Computed values

When ordered AlP0.75As0.25 (space group R3m) is calculated with r²SCAN, the conventional cell volume (hexagonal axes) is 505.3 Å³ and the number of atoms in the cell is 24.
We ran GGA-PBEsol on TiPdSi2 (space group Pmc21) and found that its conventional cell volume (8 atoms) is 116.2 Å³.
When Ge2HfN4 (space group P2_1/m) is calculated with PET-MAD-S 1.6 (machine-learned potential), the conventional cell volume (Z = 2) is 190.8 Å³.
We ran GGA-PBEsol on GaNi3 (space group Pm-3m) and found that its conventional cell volume (4 atoms) is 43.96 Å³.
When zirconium pentatelluride (space group Cmcm) is calculated with PBE+D3(BJ), the conventional cell volume (24 atoms) is 770.7 Å³.
We ran SevenNet-l3i5 (machine-learned potential) on SrHfPt (space group P4/nmm) and found that its conventional cell volume (Z = 2) is 161.1 Å³.
We ran HSE on BiHf2NaO6 (space group Imm2) and found that its conventional cell volume is 264.4 Å³ and its number of formula units Z is 2.
When TlNiTc2O8 (space group C2/m) is calculated with r2SCAN+U, the conventional cell volume is 396.7 Å³, the number of atoms in the cell is 24 and the volume per atom is 16.53 Å³.
When ZrZnGa2 (space group P42/mmc) is calculated with r²SCAN, the conventional cell volume is 131.9 Å³ and the number of atoms in the cell is 8.
When Pb3S4Sb2Te2 (space group R-3m) is calculated with DFT-LDA, the conventional cell volume (hexagonal axes, 33 atoms) is 868.9 Å³.
We ran r²SCAN on GdGe38NaS32Se8 (space group P1) and found that its conventional cell volume (80 atoms) is 1822 Å³ and its volume per atom is 22.77 Å³.
We ran HSE on GaLiPdTi (space group F-43m) and found that its conventional cell volume (16 atoms) is 224.8 Å³ and its volume per atom is 14.05 Å³.
When OVZr3 (space group Pm-3m) is calculated with r²SCAN, the conventional cell volume is 86.91 Å³ and the number of formula units Z is 1.
We ran r²SCAN on CaPt12Zn3 (space group Im-3m) and found that its conventional cell volume is 489.0 Å³ and its number of formula units Z is 2.
When hexagonal zinc selenide is calculated with Stillinger-Weber (force field), the conventional cell volume (4 atoms) is 91.08 Å³.
When Li2Se3Si (space group Imm2) is calculated with HSE, the conventional cell volume is 272.1 Å³ and the number of atoms in the cell is 12.
When PbClBr (space group P3m1) is calculated with DFT-LDA, the conventional cell volume is 91.72 Å³, the number of atoms in the cell is 3 and the volume per atom is 30.57 Å³.
When niobium(V) oxide (space group Fdd2) is calculated with r²SCAN (remark: doubtful: it relaxed to a cell whose proportions differ from the given one's by over 8%), the conventional cell volume is 1263 Å³ and the number of atoms in the cell is 56.
We ran GGA-PBE on hexagonal manganese telluride (remark: not the ground state) and found that its conventional cell volume is 91.36 Å³, its number of formula units Z is 2 and its volume per atom is 22.84 Å³.
We ran vdW-DF2 on I2Rb (space group C2/m) and found that its conventional cell volume is 624.2 Å³ and its number of atoms in the cell is 12.
When TiWMo6Co8Si8 (space group Pm) is calculated with r²SCAN, the conventional cell volume is 288.5 Å³, the number of atoms in the cell is 24 and the volume per atom is 12.02 Å³.
We ran GGA-PBEsol on Al11InP2Sb10 (space group Amm2) and found that its conventional cell volume is 1348 Å³ and its number of formula units Z is 2.
We ran MACE-MPA-0 (machine-learned potential) on AgO8W3 (space group C2/m) and found that its conventional cell volume (Z = 2) is 658.4 Å³.
We ran r²SCAN on BiCoS (space group Pmn2_1) and found that its conventional cell volume is 109.4 Å³ and its number of formula units Z is 2.
When BiNa2Rb4Sb (space group P-6m2) is calculated with r2SCAN+rVV10, the conventional cell volume is 331.6 Å³ and the number of atoms in the cell is 8.
When cesium strontium iodide (space group Pm-3m) is calculated with AM05, the conventional cell volume (5 atoms) is 253.6 Å³.
When LuO4Sb (space group I4_1/a) is calculated with r2SCAN+D3(BJ)-ATM, the conventional cell volume is 288.0 Å³ and the number of formula units Z is 4.
When BeZnPb2As4 (space group I-4) is calculated with GGA-PBEsol, the conventional cell volume (16 atoms) is 393.0 Å³ and the volume per atom is 24.56 Å³.
We ran PET-OMat-S (machine-learned potential) on CuAu-type In0.5Ga0.5P and found that its conventional cell volume is 94.22 Å³, its number of atoms in the cell is 4 and its volume per atom is 23.56 Å³.
When BaGa5 (space group P6/mmm) is calculated with HSE, the conventional cell volume is 136.3 Å³ and the number of formula units Z is 1.
We ran r²SCAN on CaMg2Ni (space group Cmcm) and found that its conventional cell volume (16 atoms) is 349.3 Å³ and its volume per atom is 21.83 Å³.
We ran r²SCAN on Cu14InZn (space group P4/mmm) and found that its conventional cell volume is 194.6 Å³, its number of formula units Z is 1 and its volume per atom is 12.16 Å³.